{"formula": "Ir2La3B2N3", "sg": "I4/mmm, No. 139", "xc": "r2SCAN", "plasma frequency [eV]": 3.14, "rms Fermi velocity [×10⁵ m/s]": 4.82, "resistivity times mean free path [×10⁻¹⁶ Ω m²]": 25.3, "lowest plasma frequency [eV]": 2.42, "highest plasma frequency [eV]": 3.45, "resistivity times mean free path along best axis [×10⁻¹⁶ Ω m²]": 20.4}